First-principles data

Ag2KVF6 (space group Fm-3m)
functional: SevenNet-0 (machine-learned potential)
unit cell volume: 665.1 Å³
number of atoms in the cell: 40

GeSi (space group Fm-3m)
functional: DFT-PBEsol
volume of the unit cell: 138.9 Å³
number of formula units Z: 4
volume per atom: 17.36 Å³

TiMo5PtAl (space group Pmm2)
functional: MACE-MPA-0 (machine-learned potential)
unit cell volume (8 atoms): 125.4 Å³

Dy3Cu4Sn4 (space group Immm)
functional: DFT (r2SCAN)
unit cell volume: 448.8 Å³
number of atoms in the cell: 22

cesium hexabromotellurate (space group I4/mmm)
functional: PET-OMat-S (machine-learned potential)
unit cell volume: 733.4 Å³
number of formula units Z: 2

CoB (space group Pnma)
functional: DFT (LDA)
unit cell volume: 58.69 Å³
number of atoms in the cell: 8

cubic perovskite lanthanum gallate
functional: r2SCAN+D3(BJ)
volume of the unit cell: 58.02 Å³
number of formula units Z: 1
volume per atom: 11.60 Å³

Li2ScAsS4 (space group C2/m)
functional: DFT (r2SCAN)
conventional cell volume (16 atoms): 285.6 Å³
volume per atom: 17.85 Å³